First-principles data

Within r²SCAN+rVV10, orthorhombic C4H4CuN3O3 (Pnma, No. 62) is found to have an energy above hull of 481 meV/atom, a cohesive energy of 4.61 eV/atom and a density of 2.27 g/cm³.
Within r²SCAN+rVV10, triclinic C25H25BrO5 (P1, No. 1) is found to have an energy above hull of 193 meV/atom, a cohesive energy of 4.96 eV/atom and a density of 1.47 g/cm³.
Within r²SCAN+rVV10, LuICl2 (C2/m) is found to have an energy above hull of 4 meV/atom, a cohesive energy of 4.42 eV/atom, a density of 4.75 g/cm³ and a formation energy with spin-orbit coupling of -2.248 eV/atom.
Within r²SCAN+rVV10, monoclinic CsPaSe2Cl (P21/m, No. 11) is found to have an energy above hull of 45 meV/atom, a cohesive energy of 4.74 eV/atom, a density of 5.14 g/cm³ and a formation energy with spin-orbit coupling of -1.872 eV/atom.
Within r²SCAN, monoclinic SrTeO4 (P2/c, No. 13) is found to have an energy above hull of 69 meV/atom, a cohesive energy of 4.46 eV/atom, a density of 5.29 g/cm³ and a formation energy with spin-orbit coupling of -1.882 eV/atom.
Within r²SCAN+rVV10, tetragonal Rb3Pa2Se5Cl2 (I4/mmm, No. 139) is found to have an energy above hull of 85 meV/atom, a cohesive energy of 4.47 eV/atom, a density of 4.71 g/cm³ and a formation energy with spin-orbit coupling of -1.783 eV/atom.
Within r²SCAN, orthorhombic Sr7ZrN6 (Pbcn, No. 60) is found to have an energy above hull of 28 meV/atom, a cohesive energy of 4.30 eV/atom and a density of 4.60 g/cm³.
monoclinic Rb2MnP4O12 (P21/c, No. 14) was studied in r²SCAN+U, where its energy above hull equals 0.0 meV/atom and its density equals 3.18 g/cm³.
Within r²SCAN, β-NaVO3 (Pnma) is found to have an energy above hull of 10 meV/atom, a cohesive energy of 5.35 eV/atom and a density of 2.96 g/cm³. Measurements on it find a density of 2.92 g/cm³ (β, metamunirite, calculated from unit cell, X-ray).
Within r²SCAN+U, RbUCl5 (C2/c) is found to have an energy above hull of 27 meV/atom and a density of 3.29 g/cm³.
triclinic C14H38N4NiO10 (P-1, No. 2) was studied in r²SCAN+rVV10, where its energy above hull equals 85 meV/atom, its cohesive energy equals 4.23 eV/atom and its density equals 1.54 g/cm³.
triclinic K2NaV5O14·5H2O (P-1, No. 2) was studied in r²SCAN, where its energy above hull equals 8 meV/atom, its cohesive energy equals 4.72 eV/atom and its density equals 2.64 g/cm³.
Within r²SCAN, LiNbO3-type ZnSnO3 (R3c) is found to have an energy above hull of 32 meV/atom, a cohesive energy of 4.39 eV/atom, a density of 6.86 g/cm³ and a formation energy with spin-orbit coupling of -1.739 eV/atom.
Within r²SCAN+rVV10, Tl2TbHoSe4 (P2/m) (remark: 4f levels left out) is found to have an energy above hull of 0.0 meV/atom, a density of 7.67 g/cm³ and a formation energy with spin-orbit coupling of -1.573 eV/atom.
Within r²SCAN, trigonal Ba3Zr2TiO9 (P-3m1, No. 164) is found to have an energy above hull of 3 meV/atom, a cohesive energy of 6.71 eV/atom and a density of 6.17 g/cm³.
monoclinic C7H5N3OS (P21/c, No. 14) was studied in r²SCAN+rVV10, where its energy above hull equals 277 meV/atom, its cohesive energy equals 5.09 eV/atom and its density equals 1.61 g/cm³.